First-principles data

K2PdF6 [P-3m1] by DFT-r2SCAN -> vibrational entropy (50 K) 28.8 J/(mol K), vibrational entropy (100 K) 85.5 J/(mol K), vibrational entropy (200 K) 182.7 J/(mol K), vibrational entropy (298 K) 254.7 J/(mol K), vibrational entropy (600 K) 397.8 J/(mol K), vibrational entropy (1000 K) 509.4 J/(mol K)
FeCuSi [Cmcm] by PBEsol+DMFT -> electronic heat capacity coefficient γ 13.440 mJ/(mol K²)
Mg3Nb2O8 [C2/m] by DFT-r2SCAN -> vibrational entropy (50 K) 9 J/(mol K), vibrational entropy (100 K) 42 J/(mol K), vibrational entropy (200 K) 134 J/(mol K), vibrational entropy (298 K) 218 J/(mol K), vibrational entropy (600 K) 408 J/(mol K), vibrational entropy (1000 K) 564 J/(mol K)
Hf2MoB2 [P4/mbm] by DFT-r2SCAN -> energy above hull 28 meV/atom, cohesive energy 6.81 eV/atom, states at Fermi level 0.45 per eV per atom, unenhanced Sommerfeld coefficient 5.35 mJ/(mol K²), density 11.84 g/cm³, formation energy with spin-orbit coupling -0.668 eV/atom
ordered CdTe0.5Se0.5 [I-42d] by r²SCAN, harmonic, at constant volume -> harmonic heat capacity at 298 K by r2SCAN 48.4 J/(mol K)
AmAu4 [I4/mmm] by DFT-r2SCAN -> energy above hull 40 meV/atom, cohesive energy 3.66 eV/atom, states at Fermi level 0.49 per eV per atom, unenhanced Sommerfeld coefficient 5.75 mJ/(mol K²), density 16.14 g/cm³, formation energy with spin-orbit coupling -0.463 eV/atom
La4N3F [Cmmm] by r²SCAN+rVV10, harmonic -> ratio of the lowest phonon gap's upper edge to its lower (1 if there is no gap) by r2SCAN 1, zero-point energy by r2SCAN 37.6 meV per atom, vibrational entropy at 298 K by r2SCAN 237.6 J/(mol K)
ZnRhSi2 [P4/nmm] by PBEsol+DMFT -> electronic heat capacity coefficient γ 2.860 mJ/(mol K²)
PuPt2Si2 [P4/nmm] by DFT-r2SCAN -> energy above hull 0.0 meV/atom, cohesive energy 5.84 eV/atom, states at Fermi level 0.80 per eV per atom, unenhanced Sommerfeld coefficient 9.45 mJ/(mol K²), density 13.11 g/cm³, formation energy with spin-orbit coupling -1.035 eV/atom
CuGaBrCl3 [P1] by r²SCAN+rVV10 -> isochoric heat capacity (50 K) 60.6 J/(mol K), isochoric heat capacity (100 K) 99.0 J/(mol K), isochoric heat capacity (200 K) 130.2 J/(mol K), isochoric heat capacity (298 K) 139.8 J/(mol K), isochoric heat capacity (600 K) 147.0 J/(mol K), isochoric heat capacity (1000 K) 148.8 J/(mol K)
Gd4Zr3O12 [P-1] by DFT-r2SCAN -> volume at 300 K 13.81 Å³/atom, density at 300 K 6.93 g/cm³, static bulk modulus 165 GPa, bulk modulus at 0 K 162 GPa, bulk modulus at 300 K 160 GPa, heat capacity at constant pressure at 300 K 382 J/(mol K)
LaPt2Al4Si [P4/nmm] by DFT-r2SCAN -> energy above hull 0.0 meV/atom, cohesive energy 5.32 eV/atom, states at Fermi level 0.38 per eV per atom, unenhanced Sommerfeld coefficient 7.12 mJ/(mol K²), density 7.44 g/cm³, formation energy with spin-orbit coupling -1.021 eV/atom
Cu2Au4Zn5 [P2/m] by DFT-r2SCAN -> energy above hull 54 meV/atom, cohesive energy 2.76 eV/atom, states at Fermi level 0.27 per eV per atom, unenhanced Sommerfeld coefficient 7.0 mJ/(mol K²), density 12.26 g/cm³, formation energy with spin-orbit coupling -0.154 eV/atom
NiIr3Sb12 [R-3] by r²SCAN+rVV10 -> energy above hull 27 meV/atom, cohesive energy 4.13 eV/atom, states at Fermi level 0.28 per eV per atom, unenhanced Sommerfeld coefficient 10.4 mJ/(mol K²), density 8.74 g/cm³, formation energy with spin-orbit coupling -0.293 eV/atom
Y8GeSe3S3 [R-3m] by DFT-r2SCAN -> energy above hull 16 meV/atom, cohesive energy 5.45 eV/atom, states at Fermi level 0.37 per eV per atom, unenhanced Sommerfeld coefficient 13.1 mJ/(mol K²), density 5.13 g/cm³
La3Cu2O7 [I4/mmm], same cell size and shape as La3Pd2O7 by PBEsol+DMFT -> electronic heat capacity coefficient γ 10.81 mJ/(mol K²)